Calculated properties

clathrate-I Ba4Cu3Ge20
functional: PBE0
volume of the unit cell (Z = 2): 1227 Å³

Cu2Pd3O8 (space group C2/m)
functional: r²SCAN+U
cell volume V: 288.1 Å³
number of formula units Z: 2
volume per atom: 11.08 Å³

SrCuOF (space group P4/nmm, no. 129)
functional: DFT (PBEsol)
unit cell volume (8 atoms): 106.5 Å³

AgCoInF6 (space group P-31c, no. 163)
functional: r²SCAN+U
volume of the conventional unit cell: 264.4 Å³
number of atoms in the cell: 18

NaBaHfBiO6 (space group F-43m, no. 216)
functional: DFT (PBE)
remark: doubtful
conventional cell volume (40 atoms): 587.3 Å³

SiPF7 (space group P213, no. 198)
functional: DFT (r2SCAN)
cell volume (36 atoms): 571.3 Å³

Be4B (space group P4/nmm, no. 129)
functional: DFT (PBE)
conventional cell volume: 78.50 Å³
number of atoms in the cell: 10

orthorhombic YF3 (space group Pnma, no. 62)
functional: vdW-DF3-opt2
volume of the unit cell (16 atoms): 191.8 Å³
volume per atom: 11.99 Å³

NdW2Fe10 (space group Immm, no. 71)
functional: DFT (PBE)
cell volume (26 atoms): 352.6 Å³
volume per atom: 13.56 Å³

In5Al3As4Sb4 (space group R3m, no. 160)
functional: hybrid DFT (HSE06)
cell volume (hexagonal axes, 48 atoms): 1417 Å³

VRh (space group Cmmm, no. 65)
functional: DFT (r2SCAN)
volume of the unit cell: 107.0 Å³
number of atoms in the cell: 8

AlI3 (space group P21/c)
functional: DFT (PBEsol)
conventional cell volume (16 atoms): 669.9 Å³

Cu4As7TeO24 (space group C2, no. 5)
functional: DFT (r2SCAN)
volume of the unit cell (72 atoms): 740.9 Å³

NiAuSn (space group I4/mmm, no. 139)
functional: MACE-MPA-0 (machine-learned potential)
volume of the conventional unit cell: 213.6 Å³
number of formula units Z: 4
volume per atom: 17.80 Å³

LaSbN2Cl2 (space group Pmm2, no. 25)
functional: PBE+D3(BJ)
unit cell volume: 131.8 Å³
number of formula units Z: 1

Ca3Ag3PSb2 (space group P-6)
functional: DFT (PBEsol)
cell volume V: 199.4 Å³
number of atoms in the cell: 9
volume per atom: 22.16 Å³

zincblende CdTe (space group F-43m, no. 216)
functional: AM05
cell volume: 278.8 Å³
number of formula units Z: 4

Cs3RbAuI2Cl (space group Pm, no. 6)
functional: DFT (r2SCAN)
unit cell volume (8 atoms): 400.2 Å³

NaH (space group Fm-3m, no. 225)
functional: DFT (r2SCAN)
unit-cell volume: 109.0 Å³
number of atoms in the cell: 8

Tb2Ni3Ir (space group R-3m, no. 166)
functional: DFT (r2SCAN)
cell volume V (hexagonal axes): 282.6 Å³
number of formula units Z: 3

Ga2GeO (space group Fdd2, no. 43)
functional: DFT (r2SCAN)
cell volume V (Z = 8): 545.2 Å³

TiVCN (space group R3m)
functional: DFT (PBE)
unit cell volume (hexagonal axes, Z = 3): 112.7 Å³

Zn4SnSiO8 (space group F-43m, no. 216)
functional: rigid-ion Morse (force field)
conventional cell volume: 586.5 Å³
number of formula units Z: 4

NbS3-I (space group P-1, no. 2)
functional: HSE06+D3
unit cell volume: 304.7 Å³
number of formula units Z: 4